Sr2Ag4ZnAl3 [P-4m2] by r2SCAN meta-GGA -> N(E$_{F}$) 0.50 per eV per atom